In the lab, Ti2N (P42/mnm) shows a density of 4.91 g/cm³ (X-ray density). According to DFT-r2SCAN, Ti2N (P-31m) has an energy above hull of 66 meV/atom, a cohesive energy of 6.11 eV/atom, a states at Fermi level of 0.70 per eV per atom, an unenhanced Sommerfeld coefficient of 4.95 mJ/(mol K²) and a density of 4.99 g/cm³.
According to DFT-r2SCAN, AuPd₆Ti₂ (C2/m) has an energy above hull of 56 meV/atom, a cohesive energy of 4.69 eV/atom, a states at Fermi level of 0.75 per eV per atom, an unenhanced Sommerfeld coefficient of 15.84 mJ/(mol K²), a density of 11.34 g/cm³ and a formation energy with spin-orbit coupling of -0.539 eV/atom.
At the DFT-r2SCAN level, CuNiLaSi₂ (I-4m2) shows an energy above hull of 15 meV/atom, a cohesive energy of 5.05 eV/atom, a states at Fermi level of 0.42 per eV per atom, an unenhanced Sommerfeld coefficient of 4.90 mJ/(mol K²) and a density of 6.35 g/cm³.
According to DFT-r2SCAN, Al₉Pd₂Ba (P6/mmm) has an energy above hull of 52 meV/atom, a cohesive energy of 3.95 eV/atom, a states at Fermi level of 0.32 per eV per atom, an unenhanced Sommerfeld coefficient of 9.0 mJ/(mol K²) and a density of 4.22 g/cm³.
According to DFT-r2SCAN, InPt₂S₃ (P-3m1) has an energy above hull of 95 meV/atom, a cohesive energy of 4.30 eV/atom, a states at Fermi level of 0.26 per eV per atom, an unenhanced Sommerfeld coefficient of 3.66 mJ/(mol K²), a density of 8.53 g/cm³ and a formation energy with spin-orbit coupling of -0.518 eV/atom.
According to r2SCAN+rVV10, TlSe-type In₀.₅Ga₀.₅Te (I4/mcm) has an energy above hull of 79 meV/atom, a cohesive energy of 3.02 eV/atom, a states at Fermi level of 0.05 per eV per atom, an unenhanced Sommerfeld coefficient of 0.22 mJ/(mol K²), a density of 6.12 g/cm³ and a formation energy with spin-orbit coupling of -0.339 eV/atom.
According to DFT-r2SCAN, CaLaSi (Pnma) has an energy above hull of 56 meV/atom, a cohesive energy of 4.13 eV/atom, a states at Fermi level of 0.28 per eV per atom, an unenhanced Sommerfeld coefficient of 1.98 mJ/(mol K²) and a density of 3.98 g/cm³.
At the DFT-r2SCAN level, Fe₂Mn (I4/mmm) shows an energy above hull of 101 meV/atom, a cohesive energy of 4.09 eV/atom, a states at Fermi level of 0.58 per eV per atom, an unenhanced Sommerfeld coefficient of 4.08 mJ/(mol K²) and a density of 7.53 g/cm³.
According to DFT-r2SCAN, Mn₅S₈ (F-43m) has an energy above hull of 34 meV/atom, a cohesive energy of 3.91 eV/atom, a states at Fermi level of 0.30 per eV per atom, an unenhanced Sommerfeld coefficient of 9.1 mJ/(mol K²) and a density of 3.59 g/cm³.
According to DFT-r2SCAN, AuPtPd₂ (P4/mmm) has an energy above hull of 24 meV/atom, a cohesive energy of 4.38 eV/atom, a states at Fermi level of 0.97 per eV per atom, an unenhanced Sommerfeld coefficient of 9.16 mJ/(mol K²), a density of 16.06 g/cm³ and a formation energy with spin-orbit coupling of -0.063 eV/atom.
At the DFT-r2SCAN level, Zn₃Au₉Mg₂ (C222) shows an energy above hull of 66 meV/atom, a cohesive energy of 3.03 eV/atom, a states at Fermi level of 0.27 per eV per atom, an unenhanced Sommerfeld coefficient of 9.1 mJ/(mol K²), a density of 13.56 g/cm³ and a formation energy with spin-orbit coupling of -0.275 eV/atom.
At the DFT-r2SCAN level, ZnPdIrMg (F-43m) shows an energy above hull of 50 meV/atom, a cohesive energy of 4.06 eV/atom, a states at Fermi level of 0.32 per eV per atom, an unenhanced Sommerfeld coefficient of 3.04 mJ/(mol K²), a density of 11.3 g/cm³ and a formation energy with spin-orbit coupling of -0.445 eV/atom.